r2SCAN run on KP4N7 (Pmn21) finished: unit cell volume (Z = 2) = 281.0 Å³
PET-OMat-S (machine-learned potential) run on CdSb2 (Pna21) finished: unit-cell volume = 449.8 Å³, number of atoms in the cell = 12
PBE run on W3Ag (P2/m) finished: volume of the unit cell (Z = 2) = 131.6 Å³, volume per atom = 16.45 Å³
EAM (force field) run on AgNiCu2 (Cm) finished: cell volume = 106.8 Å³, number of formula units Z = 2
r2SCAN run on LaSc3InN5 (P3) finished: unit-cell volume = 1106 Å³, number of formula units Z = 8, volume per atom = 13.82 Å³
MEAM (force field) run on hcp Rh finished: unit cell volume = 27.46 Å³, number of atoms in the cell = 2
PBEsol run on WTeO6 (P4/mmm) finished: unit-cell volume (Z = 1) = 109.5 Å³, volume per atom = 13.68 Å³
r2SCAN run on CuHg2AlTe4 (I-4) finished: volume of the conventional unit cell = 497.8 Å³, number of atoms in the cell = 16, volume per atom = 31.11 Å³